Simulation summary

Crystal  Symmetry  Functional  Remark  Formation energy per atom [eV/atom]  expt.
CeRu4P12  Im-3  LAK  -  -0.67  -
Pt2Te3  R-3m  r2SCAN+rVV10  -  -0.41  -
BaLaTeS  C2/m  DFT (r2SCAN)  -  -2.13  -
Ta5GeSi2  I4/mcm  DFT (r2SCAN)  -  -0.61  -
LiBa2AlS4  P21/m  r2SCAN+D4  -  -2.05  -
Cu2MnCr3Se8  R-3m  DFT (r2SCAN)  -  -0.70  -
CaTlO3  Pm-3m  MACE-MPA-0 (machine-learned potential)  -  -1.19  -
TiZr2S3Se3  P3m1  DFT (PBEsol)  doubtful: it includes the strain energy of another functional's geometry  -1.42  -
NiPd3Zn12  P4/mmm  DFT (r2SCAN)  -  -0.30  -
Cu2SiS3  Fdd2  MACE-MPA-0 (machine-learned potential)  -  -0.45  -
Hf2ZnGa3  R-3m  hybrid DFT (HSE06)  doubtful: it includes the strain energy of another functional's geometry  -0.43  -
Ti2RhPdAl2  P-6m2  DFT (r2SCAN)  -  -0.77  -
CsRbNa2S2  P4mm  r2SCAN+rVV10  -  -1.30  -
Ti4CoIr  P4/mmm  DFT (r2SCAN)  -  -0.51  -
ordered Ta0.5Nb0.5Mo  P4/mmm  rMS-RPBEl  doubtful: it includes the strain energy of another functional's geometry  -0.16  -
Hf2PtGe2  C2/m  DFT (r2SCAN)  -  -0.81  -
DyAs  Fm-3m  vdW-DF2  -  -1.51  formation enthalpy = -78.1 kcal/mol (NaCl structure)
Hf3InN  Cmcm  DFT (r2SCAN)  -  -0.96  -
Mg6Si2NF  Fm-3m  PET-MAD-S 1.6 (machine-learned potential)  -  -0.77  -
LaPtCu2  R3m  OFR2  doubtful: it includes the strain energy of another functional's geometry  -0.52  -
CuBeSi  F-43m  DFT (r2SCAN)  -  0.16  -
ordered BeTe0.5Se0.5  R3m  DFT (r2SCAN)  -  -0.65  -
CaHgO2  R-3m  r2SCAN+rVV10  -  -1.95  -
Nb2Cu3  P4/nmm  PET-OMat-S (machine-learned potential)  -  0.07  -
NaSnN  P63mc  HSE06+D3  -  -0.19  -
Cs7In7Al2S16  P1  r2SCAN+rVV10  -  -1.22  -
NbSiC2  Pmc21  PET-MAD-S 1.6 (machine-learned potential)  -  -0.05  -
BaCaSnAs2  Cmc21  PET-MAD-S 1.6 (machine-learned potential)  -  -1.04  -
Rh4Zn2SnSi  P4/mmm  DFT (r2SCAN)  -  -0.61  -
Au2AgSb  P4/mmm  PET-MAD-S 1.6 (machine-learned potential)  -  0.08  -
Y6BiP2S3  C2/m  DFT (r2SCAN)  -  -1.93  -
SrAu2MgGe  Imm2  DFT (LDA)  doubtful: it includes the strain energy of another functional's geometry  -0.57  -